Computed values

r²SCAN, averaged at 300 K predicts that AlAsO4 (I4_1md, #109) has an average hole effective mass of 1.43 m_0.

r²SCAN, averaged at 300 K predicts that HgPSe2S (P-1, #2) has an average hole effective mass of 0.92 m_0.

r²SCAN+rVV10, averaged at 300 K gives LiYAg2P2 (P-3m1, #164) an average hole effective mass of 0.189 m_0.

r²SCAN+rVV10, averaged at 300 K predicts that LiSbS2 (C2/c, #15) has an average hole effective mass of 0.21 m_0.

r²SCAN+rVV10, averaged at 300 K predicts that double perovskite Cs2CuSbCl6 has an average hole effective mass of 0.46 m_0.

a calculation of effective masses (r²SCAN on HSE06's structure, without spin-orbit coupling) gives ZnWO4 (P2/c, #13) an average hole effective mass of 2.25 m_0, an electron density-of-states effective mass of 1.60 m_0, an electron effective mass in the lightest direction of 1.11 m_0, an electron effective mass in the heaviest direction of 3.54 m_0, a splitting between the lowest and next conduction bands at the conduction band minimum of 0.89 eV and a hole density-of-states effective mass of 7.37 m_0.

r²SCAN, averaged at 300 K predicts that AgSbS2 (C2/c, #15) has an average hole effective mass of 0.35 m_0.

r²SCAN+rVV10, averaged at 300 K gives InTeBr (P21/c) an average hole effective mass of 0.79 m_0.

r²SCAN, averaged at 300 K gives Tl2InCrI6 (R-3, #148) an average hole effective mass of 0.87 m_0.

r²SCAN+rVV10, averaged at 300 K gives GaOBr (Pca2_1, #29) an average hole effective mass of 1.789 m_0.

r²SCAN, averaged at 300 K predicts that Ba8HfSn7O24 (P4/mmm, #123) has an average hole effective mass of 2.07 m_0.

r²SCAN+rVV10, averaged at 300 K predicts that TlSe-type TlInS2 (I4/mcm, #140) has an average hole effective mass of 0.57 m_0.